Computed values

| formula | space group | theory | lowest optical-branch frequency at the BZ center (negative for an imaginary mode) [cm⁻¹] |
|---|---|---|---|
| trigonal Hf₃Si₅C₈ | P3m1 | PET-MAD-S 1.6 (machine-learned potential) | 29.78 |